Computed values

[r²SCAN+DMFT at 600 K with a fixed double counting] H3 Hf2 Mn3 Si1 (R3m, rhombohedral), double counting: fixed, bands: r2scan, kelvin: 600: spectral weight on magnetic ions normalised to the total at the poorer edge of the DMFT energy gap, assigned 0 if there is no gap or a broad band sets it = 0.00 %, electronic heat capacity coefficient by DMFT = 70.2 mJ/(mol K²)